Computed values

Formula; Symmetry; Theory; Calculated energy band gap [eV]
hexagonal Rh2BiTe2; P63/mmc, No. 194; HSE06; 0.0